Simulation summary

When Pbam Ru5Si3(010) on F-43m ZnS(100) is calculated with r²SCAN+rVV10, the shortest interatomic distance across the interface is 2.23 angstrom.